{"formula": "C4H4CaO6", "sg": "C2/c", "case": "Cl on O's site, site 8f at 0.1 0.46 0.8, in equilibrium with the phases into which the crystal would decompose", "xc": "r2SCAN+rVV10 with HSE06 band edges", "energy of defect formation with the Fermi level at the gap centre [eV]": 2.42}
{"formula": "MgHg2S3", "sg": "Imm2", "case": "Hg vacancy, in the growth that favours it most", "xc": "r2SCAN+rVV10 with HSE06 band edges", "remark": "further charges may be stable", "energy of defect formation with the Fermi level at the gap centre [eV]": 2.01}
{"formula": "Rb2Li2SiO4", "sg": "P-1", "case": "V_Li defect, 2i site at (0.43, 0.19, 0.44), under the growth conditions most favorable for the defect", "xc": "r2SCAN with HSE06 band edges", "remark": "further charges may be stable", "energy of defect formation with the Fermi level at the gap centre [eV]": 0.06}
{"formula": "Ba2Sn", "sg": "Pnma", "case": "Sb_Sn defect, growth conditions most conducive to defect formation", "xc": "r2SCAN with HSE06 band edges", "remark": "further charges may be stable", "energy of defect formation with the Fermi level at the gap centre [eV]": -0.08}
{"formula": "La2AgP2O", "sg": "C2/m", "case": "V_P defect, 4i site at (0.45, 0, 0.55), under the growth conditions most favorable for the defect", "xc": "r2SCAN with HSE06 band edges", "energy of defect formation with the Fermi level at the gap centre [eV]": 1.40}
{"formula": "As2SeS2", "sg": "P2_1/c", "case": "N_Se defect, growth conditions most conducive to defect formation", "xc": "r2SCAN+rVV10 with HSE06 band edges", "energy of defect formation with the Fermi level at the gap centre [eV]": 2.94}
{"formula": "arsenopyrite-type RhSb2", "case": "O_Sb defect, at (0.16, 0.14, 0.83), Wyckoff 4e, for the growth condition that minimizes the defect's E_f", "xc": "r2SCAN with HSE06 band edges", "remark": "further charges may be stable", "energy of defect formation with the Fermi level at the gap centre [eV]": 2.61}
{"formula": "orthorhombic Bi2Se3", "sg": "Pnma", "case": "V on Bi's site, site 4c at 0.34 0.25 0.96, in the growth that favours it most", "xc": "r2SCAN+rVV10 with HSE06 band edges", "energy of defect formation with the Fermi level at the gap centre [eV]": 1.20}
{"formula": "half-Heusler ScNiSb", "case": "C_Sb defect, growth conditions most conducive to defect formation", "xc": "r2SCAN with HSE06 band edges", "energy of defect formation with the Fermi level at the gap centre [eV]": 3.76}
{"formula": "TiO2(B)", "case": "H_i defect, growth conditions most conducive to defect formation", "xc": "r2SCAN with HSE06 band edges", "remark": "further charges may be stable", "energy of defect formation with the Fermi level at the gap centre [eV]": -0.44}
{"formula": "SrCa8As6", "sg": "R-3", "case": "C_As defect, growth conditions most conducive to defect formation", "xc": "r2SCAN+rVV10 with HSE06 band edges", "energy of defect formation with the Fermi level at the gap centre [eV]": 2.44}
{"formula": "ordered Sr0.25Ca0.75O", "sg": "Pm-3m", "case": "V_O defect, defect at 3d (0.5, 0, 0), synthesis conditions under which it forms most readily", "xc": "r2SCAN with HSE06 band edges", "remark": "further charges may be stable", "energy of defect formation with the Fermi level at the gap centre [eV]": -0.21}
{"formula": "Bi2O2(TeO3)", "sg": "Aem2", "case": "Sb on Te's site, in the growth that favours it most", "xc": "r2SCAN+rVV10 with HSE06 band edges", "energy of defect formation with the Fermi level at the gap centre [eV]": 1.18}
{"formula": "MgSnP2", "sg": "I-42d", "case": "V_Mg defect, growth conditions most conducive to defect formation", "xc": "r2SCAN with HSE06 band edges", "remark": "further charges may be stable", "energy of defect formation with the Fermi level at the gap centre [eV]": 2.68}
{"formula": "ordered ZnSe0.5S0.5", "sg": "R3m", "case": "H_i defect, growth conditions most conducive to defect formation", "xc": "r2SCAN with HSE06 band edges", "energy of defect formation with the Fermi level at the gap centre [eV]": 2.04}
{"formula": "GaAlTe3", "sg": "Cc", "case": "H_i defect, growth conditions most conducive to defect formation", "xc": "r2SCAN+rVV10 with HSE06 band edges", "energy of defect formation with the Fermi level at the gap centre [eV]": 1.43}
{"formula": "RbPt2S3", "sg": "R-3m", "case": "As on S's site, in the growth that favours it most", "xc": "r2SCAN with HSE06 band edges", "energy of defect formation with the Fermi level at the gap centre [eV]": 1.20}
{"formula": "BaAl2O4", "sg": "P6322", "case": "O vacancy, site 2c at 1/3 2/3 0.25, in the growth that favours it most", "xc": "r2SCAN with HSE06 band edges", "remark": "further charges may be stable; The perfect crystal gains by a distortion that a defect or a carrier set off in another calculation, so it is probably unstable at 0 K, and these numbers are for the undistorted form", "energy of defect formation with the Fermi level at the gap centre [eV]": 0.41}
{"formula": "ordered Hg0.5Zn0.5Se", "sg": "I-42d", "case": "Se_Zn defect, growth conditions most conducive to defect formation", "xc": "r2SCAN+rVV10 with HSE06 band edges", "remark": "further charges may be stable", "energy of defect formation with the Fermi level at the gap centre [eV]": 1.53}
{"formula": "Be2SnGeAs4", "sg": "I-4", "case": "O on As's site, in the growth that favours it most", "xc": "r2SCAN with HSE06 band edges", "energy of defect formation with the Fermi level at the gap centre [eV]": 3.29}
{"formula": "Tl2TeO3", "sg": "P2_1/c", "case": "Sb_Te defect, growth conditions most conducive to defect formation", "xc": "r2SCAN+rVV10 with HSE06 band edges", "remark": "further charges may be stable", "energy of defect formation with the Fermi level at the gap centre [eV]": 1.07}
{"formula": "SbAsSe3", "sg": "Pnma", "case": "H_i defect, growth conditions most conducive to defect formation", "xc": "r2SCAN+rVV10 with HSE06 band edges", "energy of defect formation with the Fermi level at the gap centre [eV]": 1.19}
{"formula": "Cu6Zn3Sn3Se4S8", "sg": "Cm", "case": "N_S defect, 2a site, fractional coordinates 0.03, 0, 0.08, growth limit where the defect forms most readily", "xc": "r2SCAN with HSE06 band edges", "energy of defect formation with the Fermi level at the gap centre [eV]": 2.67}
{"formula": "CoAs2", "sg": "P21/c", "case": "N on As's site, site 4e at 0.16 0.13 0.83, in the growth that favours it most", "xc": "r2SCAN with HSE06 band edges", "energy of defect formation with the Fermi level at the gap centre [eV]": 3.03}
{"formula": "KInBr4", "sg": "Pnna", "case": "Ni_In defect, growth conditions most conducive to defect formation", "xc": "r2SCAN+rVV10 with HSE06 band edges", "remark": "further charges may be stable", "energy of defect formation with the Fermi level at the gap centre [eV]": 1.85}
{"formula": "KNb3O8", "sg": "Cmcm", "case": "V_K defect, growth conditions most conducive to defect formation", "xc": "r2SCAN with HSE06 band edges", "remark": "further charges may be stable", "energy of defect formation with the Fermi level at the gap centre [eV]": 1.71}
{"formula": "Ba5SrO6", "sg": "C2/m", "case": "O_i defect, growth conditions most conducive to defect formation", "xc": "r2SCAN with HSE06 band edges", "remark": "further charges may be stable", "energy of defect formation with the Fermi level at the gap centre [eV]": 0.75}
{"formula": "defect chalcopyrite HgAl2Se4", "sg": "I-4", "case": "F on Se's site, in the growth that favours it most", "xc": "r2SCAN with HSE06 band edges", "energy of defect formation with the Fermi level at the gap centre [eV]": 1.00}
{"formula": "Ag2SiSe3", "sg": "P2_1/c", "case": "Si_i defect, growth conditions most conducive to defect formation", "xc": "r2SCAN with HSE06 band edges", "remark": "further charges may be stable", "energy of defect formation with the Fermi level at the gap centre [eV]": 2.37}
{"formula": "BiCuOSe", "sg": "P4/nmm", "case": "V_Cu defect, growth conditions most conducive to defect formation", "xc": "r2SCAN with HSE06 band edges", "energy of defect formation with the Fermi level at the gap centre [eV]": -0.03}
{"formula": "wolframite-type ScNbO4", "case": "Sc_i defect, growth conditions most conducive to defect formation", "xc": "r2SCAN with HSE06 band edges", "energy of defect formation with the Fermi level at the gap centre [eV]": -0.36}
{"formula": "Ba2Ti4O9F2", "sg": "C2/m", "case": "V_F defect, growth conditions most conducive to defect formation", "xc": "r2SCAN with HSE06 band edges", "remark": "further charges may be stable", "energy of defect formation with the Fermi level at the gap centre [eV]": -0.81}